Simulation summary

compound; symmetry; functional; result
CaYBiSe₄; P2/m, no. 10; r2SCAN+rVV10; "average Bader charge of Ca 1.51 e; average Bader charge of Y 1.97 e; average Bader charge of Bi 1.13 e; average Bader charge of Se -1.15 e"
HfVFe4; F-43m; r2SCAN meta-GGA; "average Bader charge of Hf 1.40 e; average Bader charge of V 0.79 e; average Bader charge of Fe -0.55 e"
Zr6MoZn; I4/mmm; r2SCAN meta-GGA; "average Bader charge of Zr 0.43 e; average Bader charge of Mo -1.49 e; average Bader charge of Zn -1.08 e"
Mg₄Zn; I4/m, no. 87; r2SCAN meta-GGA; "average Bader charge of Mg 0.64 e; average Bader charge of Zn -2.55 e"
CsNb6S8; P-3; r2SCAN meta-GGA; "average Bader charge of Cs 0.81 e; average Bader charge of Nb 1.38 e; average Bader charge of S -1.14 e"
CaMg₁₄Hf; P6̄m2, no. 187; r2SCAN meta-GGA; "average Bader charge of Ca 1.14 e; average Bader charge of Mg 0.37 e; average Bader charge of Hf -6.27 e"
Pu₂Ti₂O₇; C2/m, no. 12; r2SCAN+U; "average Bader charge of Pu 2.18 e; average Bader charge of Ti 2.30 e; average Bader charge of O -1.28 e"
HfNbIr2; P4/mmm; r2SCAN meta-GGA; "average Bader charge of Hf 1.68 e; average Bader charge of Nb 1.27 e; average Bader charge of Ir -1.48 e"
Sc₃ZrCo₄; P4/mmm, no. 123; r2SCAN meta-GGA; "average Bader charge of Sc 1.44 e; average Bader charge of Zr 1.31 e; average Bader charge of Co -1.41 e"
Pd3Bi2As2; P21/c; r2SCAN meta-GGA; "average Bader charge of Pd -0.30 e; average Bader charge of Bi 0.48 e; average Bader charge of As -0.03 e"
TiNi2Zn; P4/mmm; r2SCAN meta-GGA; "average Bader charge of Ti 1.42 e; average Bader charge of Ni -0.76 e; average Bader charge of Zn 0.09 e"
Hf₃Ru₂; P4/mmm, no. 123; r2SCAN meta-GGA; "average Bader charge of Hf 1.08 e; average Bader charge of Ru -1.62 e"